With r²SCAN, we obtain for La2YRh4Ge3 [P-4m2] a bulk modulus B of 122 GPa.
With r²SCAN, we obtain for monoclinic ScPtP [P21/m] a ΔE_f of -1.35 eV/atom.
Calculations on orthorhombic ordered In0.5Al0.5S [I212121] with PET-OMAD-S (machine-learned potential) (remark: without LO-TO splitting) yield a top zone-centre optical mode of 474 cm-1.
With r²SCAN, we obtain for Sr2Mg3Ga2 [C2/m] an ε_2 at 3 eV excluding the intraband (Drude) term of 7.6 and an ε_2 at 5 eV excluding the intraband (Drude) term of 3.1.
With r²SCAN+U, we obtain for KCdPuBr6 [P-31c] a K 3p orbital occupancy per atom of 6.0, an occupied K 3p band centre relative to the VBM of -12.71 eV, a Cd 4d orbital occupancy per atom of 10, an occupied Cd 4d band centre relative to the VBM of -7.74 eV, a Pu 6d orbital occupancy per atom of 1.8 and a Pu 5f orbital occupancy per atom of 5.2.
Calculations on electrons in the conduction band of rhombohedral magnesium selenide (MgSe) [R3m] with HSE06 + spin-orbit coupling yield a thermopower S with 1e+18 carriers/cm³ at 600 K of -382 uV/K, a thermopower S with 1e+19 carriers/cm³ at 600 K of -194 uV/K and a thermopower S with 1e+20 carriers/cm³ at 600 K of -61 uV/K.
Calculations on monoclinic K2Mg3H8 [C2/m] with r²SCAN yield an electron effective mass m* along a direction tilted 8° from the reciprocal axis a* of 0.34 m₀, an electron effective mass in a direction tilted 8 degrees from the c axis of 0.78 m₀ and an electron effective mass along the b axis of 0.89 m₀.
Calculations on hexagonal Nb7Fe6B8 [P6/m] (double counting: fixed, bands: pbesol, kelvin: 600) with PBEsol+DMFT at 600 K with a fixed double counting, paramagnetic yield a band gap of the paramagnetic state from DMFT of 0.0 eV, a m*/m_DFT from DMFT of 1.76, a γ_DMFT per f.u. of 63.6 mJ/(mol K²), a largest screened local moment along one axis from paramagnetic DMFT of 0.59 μB and a largest DMFT instantaneous local moment m_inst along the spin quantisation axis of 1.84 μB.